## hcp zinc
vdW-DF-cx results
unit cell volume: 28.86 Å³
number of atoms in the cell: 2

## zirconium monobromide (ZrBr) in C2/m, #12
PBE results
volume of the conventional unit cell: 833.9 Å³
number of formula units Z: 16

## CuMgCaO3 in Imm2, #44
MACE-MPA-0 (machine-learned potential) results
unit-cell volume: 139.5 Å³
number of formula units Z: 2

## Sc2AsS in P4/mmm, #123
r2SCAN results
conventional cell volume (4 atoms): 76.52 Å³

## WMnZn2S6 in P1, #1
r2SCAN+rVV10 results
conventional cell volume (80 atoms): 1516 Å³

## HAsTe3 in R-3
vdW-DF-cx results
unit cell volume (hexagonal axes): 717.0 Å³
number of formula units Z: 6
volume per atom: 23.90 Å³

## In4AuCuSc6 in I4/mmm, #139
HSE06 results
volume of the unit cell (24 atoms): 507.9 Å³

## GaAlFeMnF10 in Cm, #8
PBE results
conventional cell volume: 363.3 Å³
number of formula units Z: 2
volume per atom: 12.97 Å³

## AlIn3NP3 in Cm, #8
PBEsol results
unit cell volume (Z = 2): 335.3 Å³

## TiHgCu2Se2Te2 in Fmm2, #42
PET-OMAD-S (machine-learned potential) results
volume of the unit cell: 810.2 Å³
number of formula units Z: 4

## MgAgZn2 in Fm-3m
MACE-MPA-0 (machine-learned potential) results
unit cell volume (16 atoms): 265.4 Å³
volume per atom: 16.59 Å³

## SrHOI in P63mc, #186
HSE06 results
unit cell volume: 183.3 Å³
number of atoms in the cell: 8

## Mo16RuMg7O56 in P1, #1
HSE06 results
unit cell volume: 1298 Å³
number of atoms in the cell: 80

## AlZnSbTe in R3m, #160
r2SCAN+rVV10 results
volume of the unit cell (hexagonal axes): 344.2 Å³
number of atoms in the cell: 12
volume per atom: 28.68 Å³

## lithium hydrosulfide (LiHS) in Ama2, #40
r2SCAN+rVV10 results
unit cell volume: 185.0 Å³
number of atoms in the cell: 12

## Mo2NbSi3C6 in P3m1, #156
PBEsol results
unit cell volume: 139.7 Å³
number of atoms in the cell: 12